DFT results

crystal & symmetry & functional & result \\
\hline
TiVO4 & Pmn21 & MACE-MPA-0+D3(BJ) (machine-learned potential) & cell volume 137.4 Å³; number of atoms in the cell 12 \\
GaAl2As3 & Imm2 & r2SCAN meta-GGA & volume of the conventional unit cell (Z = 2) 274.2 Å³ \\
Hf5Si2N3 & R-3m & PET-OMat-S (machine-learned potential) & volume of the conventional unit cell (hexagonal axes, 30 atoms) 427.5 Å³; volume per atom 14.25 Å³ \\
Ta2CoRu5 & I4/mmm & r2SCAN meta-GGA & volume of the unit cell (Z = 2) 225.6 Å³ \\
Co3Pd3Ni & R3m & r2SCAN meta-GGA & unit cell volume (hexagonal axes, 21 atoms) 269.2 Å³; volume per atom 12.82 Å³ \\
HgTiTe2 & P63/mmc & r2SCAN meta-GGA & cell volume 265.4 Å³; number of atoms in the cell 8 \\
zinc-blende BP & F-43m & PBEsol+D3 & conventional cell volume 93.25 Å³; number of formula units Z 4 \\
Lu5Sc3Te & P-62m & DFT (PBE) & unit cell volume (Z = 1) 244.7 Å³ \\
Hf2Zr2CN & Cmmm & OFR2 & unit cell volume (Z = 2) 191.8 Å³ \\
HfPtNi4 & F-43m & PET-OMAD-S (machine-learned potential) & unit-cell volume 297.6 Å³; number of formula units Z 4; volume per atom 12.40 Å³ \\
Rb4STe & R-3m & HSE06 hybrid DFT & cell volume (hexagonal axes) 820.0 Å³; number of formula units Z 3 \\
LaScAl2O6 & I-42m & SevenNet-0 (machine-learned potential) & unit-cell volume 207.8 Å³; number of atoms in the cell 20 \\
TaPt & Pm-3m & r²SCAN+rVV10 & volume of the unit cell 33.50 Å³; number of formula units Z 1; volume per atom 16.75 Å³ \\
KNa2Sc2O4F & R-3m & BEEF-vdW & unit-cell volume (hexagonal axes) 391.8 Å³; number of atoms in the cell 30; volume per atom 13.06 Å³ \\
LaNi2In2 & I4/mmm & r2SCAN meta-GGA & unit cell volume 209.9 Å³; number of formula units Z 2; volume per atom 20.99 Å³ \\
SnWSe5 & P1 & r²SCAN+rVV10 & unit cell volume 746.2 Å³; number of atoms in the cell 28 \\